Compound; Method; Remark; Vibrational entropy at 300 K [k_B per atom]; Zero-point energy [meV/atom]
amorphous Zr₀.₄₉Si₀.₃₅Hf₀.₁₆Ox; r²SCAN+rVV10; a learned potential made the glass; 2.08; 80.8
amorphous lanthanum lutetium oxynitride (La₀.₅Lu₀.₅O₁.₂₂₅N₀.₁₈₃); r²SCAN+rVV10; a learned potential made the glass; 3.14; 51.2
Fe₀.₇₄B₀.₁₃Sc₀.₁₃ glass; r2SCAN; a learned potential made the glass; 3.26; 43.2
amorphous Ti59Al18Zr18Si5 oxide; r²SCAN+rVV10; a learned potential made the glass; 1.98; 78.0